{"compound": "La6PuO12", "space_group": "R-3", "method": "DFT-r2SCAN", "hole mass (in the ab plane) [m_e]": 36, "hole mass (along c) [m_e]": 23}